Computed values

Compound; Space group; Case; Functional; Remark; Result
Y3CuSiS7; P63; S vacancy, site 6c at 0.11 0.58 0.74; r2SCAN with HSE06 band edges; further charges may be stable; "(2+/0) charge transition level above the VBM 1.31 eV; (2+/0) charge transition level below the CBM 1.44 eV"
MgCd2ZnTe4; I-4; Cd vacancy, site 2c at 0 0.5 0.25; HSE06; further charges may be stable; "(2+/0) charge transition level above the VBM 0.34 eV; (2+/0) charge transition level below the CBM 1.80 eV; (0/2-) charge transition level above the VBM 0.70 eV; (0/2-) charge transition level below the CBM 1.44 eV"
HfO2; P42/nmc; interstitial Hf; HSE06; further charges may be stable; "(4+/3+) charge transition level above the VBM 4.18 eV; (4+/3+) charge transition level below the CBM 2.19 eV; (3+/2+) charge transition level above the VBM 4.34 eV; (3+/2+) charge transition level below the CBM 2.03 eV; (2+/+) charge transition level above the VBM 4.76 eV; (2+/+) charge transition level below the CBM 1.61 eV"
CuAu-ordered InGaP2; P-4m2; Si on Ga's site; DD-RSH-CAM; -; "(+/0) charge transition level above the VBM 1.81 eV; (+/0) charge transition level below the CBM 0.01 eV"
Ge1 In1 La1 S4; P2_1; H(i); HSE06; -; "(+/-) charge transition level above the VBM 1.40 eV; (+/-) charge transition level below the CBM 0.78 eV"
AgSbF6; Ia-3; O on F's site; HSE06; further charges may be stable; "(0/-) charge transition level above the VBM 1.67 eV; (0/-) charge transition level below the CBM 2.07 eV"
cubic Zn2Ti3O8; -; Nb(Ti); HSE06; further charges may be stable; "(+/0) charge transition level above the VBM 4.04 eV; (+/0) charge transition level below the CBM 0.37 eV"
anatase TiO2; I41/amd; Se on O's site; HSE06; further charges may be stable; "(2+/0) charge transition level above the VBM 2.63 eV; (2+/0) charge transition level below the CBM 1.04 eV"
monoclinic ZrO2; P21/c; Ge on Zr's site next to Y on Zr's site; HSE06; -; "(0/-) charge transition level above the VBM 0.90 eV; (0/-) charge transition level below the CBM 4.30 eV; (-/3-) charge transition level above the VBM 3.97 eV; (-/3-) charge transition level below the CBM 1.24 eV"
Bi4 In2 S9; P-3c1; H(i); DD-RSH-CAM; further charges may be stable; "(+/-) charge transition level above the VBM 1.21 eV; (+/-) charge transition level below the CBM 0.03 eV"
B1 Ge1 Li1 O4; I-4; N(O); HSE06; -; "(0/-) charge transition level above the VBM 3.52 eV; (0/-) charge transition level below the CBM 3.26 eV"
Ag6 O8 Se1 Si1; I4_1/amd; Ag(i); HSE06; -; "(+/0) charge transition level above the VBM 0.65 eV; (+/0) charge transition level below the CBM 0.16 eV"
Ba8 In8 O19; Cm; Cl(O), site multiplicity 4, Wyckoff letter b, coordinates 0.28, 0.39, 0.22; r2SCAN with HSE06 band edges; further charges may be stable; (+/-) charge transition level above the VBM 2.20 eV
scheelite-type calcium selenate; -; Na(Ca); HSE06; -; "(+/-) charge transition level above the VBM 1.02 eV; (+/-) charge transition level below the CBM 4.76 eV"
C2 Cs1 O6 Sm1; C2/c; N(O), 8f lattice site located at 0.09, 0.38, 0.1; HSE06; 4f levels left out; "(0/-) charge transition level above the VBM 2.70 eV; (0/-) charge transition level below the CBM 3.34 eV"
strontium imide (SrNH); Pnma; Ba(Sr); r2SCAN with HSE06 band edges; -; "(+/0) charge transition level above the VBM 0.23 eV; (+/0) charge transition level below the CBM 2.95 eV"
B9 Mg1 N1; R-3m; C(N); r2SCAN with HSE06 band edges; -; "(+/0) charge transition level above the VBM 0.32 eV; (+/0) charge transition level below the CBM 2.05 eV; (0/-) charge transition level above the VBM 1.64 eV; (0/-) charge transition level below the CBM 0.73 eV"
wurtzite beryllium selenide; -; Be(i); DD-RSH-CAM; further charges may be stable; "(2+/+) charge transition level above the VBM 1.98 eV; (2+/+) charge transition level below the CBM 2.59 eV; (+/0) charge transition level above the VBM 2.70 eV; (+/0) charge transition level below the CBM 1.87 eV; (0/2-) charge transition level above the VBM 3.82 eV; (0/2-) charge transition level below the CBM 0.76 eV"
Ca6 K2 O15 Si4; P2/c; N(O), Wyck. 2e, frac. coords [0, 0.26, 0.25]; r2SCAN with HSE06 band edges; -; "(0/-) charge transition level above the VBM 2.24 eV; (0/-) charge transition level below the CBM 4.42 eV"
wurtzite beryllium oxide; -; Cu(Be); HSE06; -; "(+/0) charge transition level above the VBM 1.06 eV; (+/0) charge transition level below the CBM 8.52 eV; (0/-) charge transition level above the VBM 4.13 eV; (0/-) charge transition level below the CBM 5.45 eV; (-/3-) charge transition level above the VBM 9.35 eV; (-/3-) charge transition level below the CBM 0.23 eV"
Al4 Ba6 O15 Sc2; P2/c; Ba(Sc); r2SCAN with HSE06 band edges; further charges may be stable; "(+/-) charge transition level above the VBM 0.11 eV; (+/-) charge transition level below the CBM 5.26 eV"